| compound | space group | method | remark | result |
|---|---|---|---|---|
| In₂Al₃As₄Sb | I4̄m2 | PET-MAD-S 1.6 (machine-learned potential) | - | cell volume V 526.3 Å³; number of atoms in the cell 20 |
| MnRhNiSn | F4̄3m | PET-OMat-S (machine-learned potential) | - | cell volume V (16 atoms) 237.0 Å³; volume per atom 14.81 Å³ |
| Sr6SnGeO2 | P4/mmm | SevenNet-0 (machine-learned potential) | - | cell volume V 271.1 Å³; number of atoms in the cell 10 |
| Au5Ni3Sn8 | P-3m1 | PET-OMat-S (machine-learned potential) | - | cell volume V 336.5 Å³; number of atoms in the cell 16 |
| Sr₂Y₂P₃H | R3̄m | hybrid DFT (HSE06) | - | cell volume V (hexagonal axes) 583.9 Å³; number of formula units Z 3 |
| CoNi₂AgAl₄ | P4/mmm | PET-OMat-S (machine-learned potential) | - | cell volume V 104.1 Å³; number of formula units Z 1; volume per atom 13.01 Å³ |
| LaLu₅Os₂Rh₂ | P4/mmm | DFT (r2SCAN) | - | cell volume V (Z = 1) 215.3 Å³ |
| Ru₂InSn | P4/mmm | DFT (r2SCAN) | - | cell volume V 65.48 Å³; number of atoms in the cell 4; volume per atom 16.37 Å³ |
| Rb₃Mo₂Cl₉ | R3m | DFT-PBE | - | cell volume V (hexagonal axes, Z = 3) 1226 Å³; volume per atom 29.18 Å³ |
| lanthanum dititanate pyrochlore | - | PET-OMAD-S (machine-learned potential) | - | cell volume V (Z = 8) 1124 Å³ |
| TaNb₂VO₁₀ | Amm2 | CHGNet 0.3.0 (machine-learned potential) | - | cell volume V 485.3 Å³; number of atoms in the cell 28 |
| Na₂LaSbTe₃S | Pm | DFT-PBEsol | - | cell volume V 242.3 Å³; number of atoms in the cell 8 |
| Cu2ScAlO4 | P-3m1 | RPBE | - | cell volume V (8 atoms) 96.41 Å³; volume per atom 12.05 Å³ |
| indium phosphide | P6₃/mmc | PET-OMat-S (machine-learned potential) | - | cell volume V 86.58 Å³; number of atoms in the cell 4 |
| Rh₃Sn | Pm3̄m | DFT (r2SCAN) | - | cell volume V (Z = 1) 60.40 Å³ |
| face-centered cubic palladium | - | EAM (force field) | - | cell volume V 58.88 Å³; number of atoms in the cell 4 |
| BeCu₂GeTeSe₃ | P1 | DFT (r2SCAN) | - | cell volume V 172.4 Å³; number of formula units Z 1 |
| SnGeBi₄Se₈ | C2/m | GFN1-xTB (tight binding) | - | cell volume V 676.6 Å³; number of atoms in the cell 28 |
| Hf₄GaSnN₂ | P6̄m2 | DFT-PBEsol | - | cell volume V (8 atoms) 125.6 Å³; volume per atom 15.70 Å³ |
| BeZn₃S₄ | I4̄2m | hybrid DFT (HSE06) | - | cell volume V (16 atoms) 294.0 Å³ |
| TiNb3Ru8 | P-4m2 | DFT-PBE | - | cell volume V 186.7 Å³; number of atoms in the cell 12; volume per atom 15.56 Å³ |
| SnGeSi8 | Cm | PET-MAD-S 1.6 (machine-learned potential) | - | cell volume V 433.3 Å³; number of atoms in the cell 20 |
| Ba₂Ca₂P₂O | I4/mmm | DFT-PBEsol | - | cell volume V 348.3 Å³; number of formula units Z 2; volume per atom 24.88 Å³ |
| Cu₂ZrN₂ | P3̄m1 | DFT-PBEsol | - | cell volume V 53.82 Å³; number of atoms in the cell 5 |
| NaCd₂Bi₂ | P4/nmm | r2SCAN+rVV10 | - | cell volume V 313.4 Å³; number of atoms in the cell 10 |
| CsRb₂InBrCl₃ | Pm | DFT (LDA) | - | cell volume V (Z = 1) 269.8 Å³; volume per atom 33.73 Å³ |
| Ba3Y | Cmmm | DFT (r2SCAN) | - | cell volume V (Z = 2) 421.7 Å³; volume per atom 52.71 Å³ |
| wurtzite germanium carbide | P6₃mc | DFT-PBEsol | - | cell volume V (4 atoms) 47.94 Å³; volume per atom 11.99 Å³ |
| cubic BAs | F-43m | DFT (r2SCAN) | - | cell volume V 109.7 Å³; number of formula units Z 4; volume per atom 13.71 Å³ |
| Y₄Co₄InGa | C2 | hybrid DFT (HSE06) | doubtful | cell volume V 418.2 Å³; number of atoms in the cell 20 |
| FrGaSSe | P1̄ | DFT (r2SCAN) | - | cell volume V 274.3 Å³; number of atoms in the cell 8; volume per atom 34.28 Å³ |
| Pd₂Cu₃Ni₂ | R3m | DFT-PBEsol | - | cell volume V (hexagonal axes, 21 atoms) 254.8 Å³ |